DFT results

Formula; Case; Method; Remark; Result
Pm-3m ScPd3(100) on P-43m Cu3NbSe4(100); -; r2SCAN+rVV10 with HSE06 band edges; this method failed a lab check: a barrier's change between two metals on one substrate; "φBn 0.66 eV; φBp 1.48 eV"
S in place of Si at the interface of C49-TiSi2(131) on Si(111); 1.3×10¹⁴ per cm²; r²SCAN; "a lone dopant may differ; an idealized interface; this method failed its lab check"; "Schottky barrier height for electrons 0.71 eV; φB,p 0.07 eV"
TmTl (100) on top of MgS (100); -; r2SCAN+rVV10 with HSE06 band edges; "this method failed a lab check: a barrier's change between two metals on one substrate; 4f levels left out"; "φBn 0.535 eV; φBp 3.30 eV"
Ti9Se2 (100) on top of RbLuS2 (0001); -; r2SCAN+rVV10 with HSE06 band edges; this method failed a lab check: a barrier's change between two metals on one substrate; "φBn 2.97 eV; φBp 0.26 eV"
AlGaN2 (0001)–TaRh3 interface; -; r2SCAN with HSE06 band edges; this method failed its lab check; "φBn 2.50 eV; φBp 1.68 eV"
Co2FeAl (110) on top of Ba3As2O8 (01-12); -; r2SCAN+rVV10 with HSE06 band edges; this method failed a lab check: a barrier's change between two metals on one substrate; "φBn 1.88 eV; φBp 4.39 eV"
monolayer HfS2 on VSe2; -; r2SCAN+rVV10 with HSE06 band edges; this method failed a lab check: a barrier's change between two contacts, against spectra; "φBn 0.392 eV; φBp 1.66 eV"
O-terminated diamond (110)–ScNiSi interface; -; r2SCAN with HSE06 band edges; this method failed its lab check; "φBn 4.16 eV; φBp 1.14 eV"